DFT results

* monoclinic La5O2NS4 [C2/m, no. 12], nitrogen monovacancy: r2SCAN with HSE06 band edges (remark: further charges may be stable) unpaired electrons (charge +3) 0.00, unpaired electrons (charge +2) 1
* Ba2Au6Ge3 [P-62m], (10-10) surface, 13.6 Å film: DFT-HSE06 work function 3.13 eV
* tetragonal Ca2TiO4 [I4/mmm, no. 139], free holes: r2SCAN with spin–orbit coupling Seebeck coefficient at 600 K (doping 1e+18 per cm³) 722 μV/K, Seebeck coefficient at 600 K (doping 1e+19 per cm³) 524 μV/K, Seebeck coefficient at 600 K (doping 1e+20 per cm³) 328 μV/K, Seebeck coefficient at 600 K (doping 1e+21 per cm³) 146 μV/K
* rhombohedral Cd4Zn3Te7 [R3m, no. 160]: DFT-PBEsol lowest optical phonon at the zone centre (negative if imaginary) 18.13 cm⁻¹
* orthorhombic V5Cu [Cmmm, no. 65]: HISS lowest optical phonon at the zone centre (negative if imaginary) 148.1 cm⁻¹
* In(110) [I4/mmm]/TaS3(10-2) [P21/m]: r2SCAN+rVV10 work of separation 0.588 J/m², shortest distance across 2.70 Å, contact potential -0.610 eV
* Ba4SiAs4 [P-43n]: r2SCAN+rVV10 shear modulus 22.2 GPa, Young's modulus 56.5 GPa, Poisson ratio 0.27, density 4.92 g/cm³, hydrostatic bulk modulus 41.8 GPa, universal anisotropy index 0.49
* rhombohedral KLi2As [R-3m, no. 166]: PET-OMAD-S+D3(BJ) (machine-learned potential) lowest optical phonon at the zone centre (negative if imaginary) 88.86 cm⁻¹, mean lattice thermal conductivity at 300 K 3.404 W/(m K), lattice thermal conductivity across the c axis at 300 K 4.438 W/(m K), lattice thermal conductivity along the c axis at 300 K 1.335 W/(m K), mean lattice thermal conductivity at 300 K with a single isotope of each element 3.462 W/(m K)
* monoclinic Sc3Te2S2 [C2/m, no. 12]: r2SCAN+rVV10 magnetic moment 0.00 μB per atom
* orthorhombic HfCoP [Pnma, no. 62]: HSE06 with spin–orbit coupling undoped Seebeck coefficient (300 K) -27 μV/K, undoped Seebeck coefficient (600 K) -35 μV/K, undoped Seebeck coefficient (900 K) -39 μV/K
* La2Pd4AuSn3 [P-4m2]: DFT-r2SCAN resistivity times mean free path along worst axis 26.0 ×10⁻¹⁶ Ω m²
* Sr2SbI [R-3m]: r2SCAN+rVV10 field gradient Vzz (Sr) 3.31 ×10²¹ V/m², field gradient's asymmetry (Sr) 0.00, quadrupole coupling size (Sr) 24.4 MHz, highest NQR line (Sr) 4.07 MHz, field gradient Vzz (Sb) 5.72 ×10²¹ V/m², field gradient's asymmetry (Sb) 0.00
* monoclinic Ba4EuPt3O12 [C2/m, no. 12]: DFT-r2SCAN mean Bader charge (Ba) 1.62 e, mean Bader charge (Eu) 2.04 e, mean Bader charge (Pt) 1.57 e, mean Bader charge (O) -1.10 e
* monoclinic BaSr(CN2)Br2 [Cm, no. 8]: DFT-r2SCAN electron effective mass 0.46 electron masses
* La3Mg2Ag [Cmmm]: DFT-r2SCAN reflectance (450 nm) 54 %, reflectance (550 nm) 56 %, reflectance (633 nm) 60 %, reflectance (650 nm) 62 %
* Cd3Zn3Se5Te [P3m1]: SCAN volume 26.3 Å³ per atom
* B-tantalum pentoxide: DFT-r2SCAN elastic constant (C44) 132 GPa, elastic constant (C55) 58.3 GPa, elastic constant (C66) 66.2 GPa, elastic constant (C15) -22.8 GPa, elastic constant (C25) -27.9 GPa, elastic constant (C35) -38.0 GPa
* monoclinic K2HgNp3O12 [C2/m, no. 12]: DFT-r2SCAN other spins edge below the valence band top 0.34 eV, other spins edge above the conduction band bottom 0.02 eV
* orthorhombic LaCuSnSe3 [Cmcm, no. 63]: r2SCAN+rVV10 electrons per atom (filled shells, La 5d) 1.9, electrons per atom (filled shells, La 4f) 0.2, band centre from the valence band top (filled shells, La 4f) -1.48 eV, electrons per atom (filled shells, Cu 3d) 9.7, band centre from the valence band top (filled shells, Cu 3d) -1.97 eV, electrons per atom (filled shells, Sn 5s) 1.9
* rhombohedral La6ZrO12 [R-3, no. 148]: DFT-r2SCAN states at the Fermi level 0.39 per eV per atom
* Cs2KRh(CN)6 [P21/c], (001) surface, ending in N over half a plane of Cs and C: DFT-r2SCAN outer atoms move out from slab middle (N) 0.02 Å
* ZrO2/W3Ir interface: r2SCAN with HSE06 band edges (remark: a learned potential made the glass; doubtful) hole barrier 3.81 eV
* amorphous Si63Al37 oxynitride with 37% N: r2SCAN+rVV10 (remark: a learned potential made the glass) Cahill-Pohl minimum thermal conductivity at 300 K 1.4 W/(m K), Cahill-Pohl minimum thermal conductivity at high temperature 1.9 W/(m K), longitudinal speed of sound 8.08 km/s, transverse speed of sound 4.64 km/s
* hexagonal LaNi3Cu2 [P6/mmm, no. 191], biaxially strained by +2.4% in the (0001) plane: DFT-HSE06 (remark: without LO-TO splitting) highest zone-center phonon 281 cm⁻¹